{"formula": "CuPt2ScO6", "sg": "No. 2", "xc": "PET-OMat, harmonic, on a structure that the potential relaxed and DFT didn't", "lowest Γ-point optical phonon frequency from a machine-learned potential (negative if imaginary) [cm⁻¹]": 73, "ML-potential frequency of the top Gamma-point phonon excluding the LO shift [cm⁻¹]": 735, "lowest phonon frequency at cell-doubling wavevectors from a machine-learning potential (negative if imaginary) [cm⁻¹]": 35, "most negative phonon frequency (MLIP, 0 if no imaginary modes) [cm⁻¹]": 0, "highest phonon frequency from a machine-learned interatomic potential [cm⁻¹]": 735, "first moment of the normalised phonon DOS from a machine-learned potential [cm⁻¹]": 360}
{"formula": "DyTiSbO6", "sg": "No. 149", "xc": "a learned potential, harmonic, on a structure that the potential relaxed and DFT didn't", "lowest Γ-point optical phonon frequency from a machine-learned potential (negative if imaginary) [cm⁻¹]": 106, "ML-potential frequency of the top Gamma-point phonon excluding the LO shift [cm⁻¹]": 704, "lowest phonon frequency at cell-doubling wavevectors from a machine-learning potential (negative if imaginary) [cm⁻¹]": 42, "most negative phonon frequency (MLIP, 0 if no imaginary modes) [cm⁻¹]": 0, "highest phonon frequency from a machine-learned interatomic potential [cm⁻¹]": 751, "first moment of the normalised phonon DOS from a machine-learned potential [cm⁻¹]": 382}